DFT results

Compound	Space group	System	observed	Theory	Theoretical band gap [eV]
orthorhombic BiCuO2	Pma2	-	-	B3PW91	2.2
orthorhombic ordered Mg2.5Zn0.5N2	Pmmn	-	-	HSE	2.0
rhombohedral As2In4NP	R3m	under uniaxial strain of -1% in the [1-100] direction	-	HSE	0.0
cubic sodium antimony hexafluoride (NaSbF6)	Ia-3	-	-	HSE	7.5
monoclinic BiO4Te	Cc	-	-	HSE	3.8
orthorhombic Cu3S3Sb	P2_12_12_1	-	Cu3S3Sb (I-43m): band gap = 1.0 eV (approximate)	r²SCAN	1.2
monoclinic Al4AsPSb2	Cm	under uniaxial strain of -3% in the [001] direction	-	GW (G0W0 from r²SCAN)	1.6
orthorhombic Ca2GeSe4	Ama2	-	-	r²SCAN+rVV10	1.9